First-principles data

Sc₂InAl₃N₆ [#12] by DFT (PBE) => unit cell volume 251.8 Å³, number of atoms in the cell 24
GdV₂O₄ [#62] by hybrid DFT (HSE06) => unit cell volume (Z = 4) 308.3 Å³, volume per atom 11.01 Å³
AsSeCl [#12] by DFT-LDA => unit cell volume (Z = 4) 278.3 Å³
Cs₃TbF₆ [#225] by r2SCAN+rVV10 => unit cell volume 963.2 Å³, number of formula units Z 4